Computed values

Within r2SCAN, CaZn3In (Cmme) is found to have a Young's modulus (Y) of 66.4 GPa, a Poisson's ratio of 0.31, a density ρ of 5.72 g/cm3, a B of 59.1 GPa and a B/G of 2.35. amorphous C39H34Si27 at 1.795 g/cm³ was studied in r²SCAN+rVV10 (remark: a learned potential made the glass), where its Young's modulus (Y) equals 92.811 GPa, its average bond length equals 1.883 Å, its formation energy per atom (E_form) equals 0.053 eV atom⁻¹ and its p equals -3.476 GPa.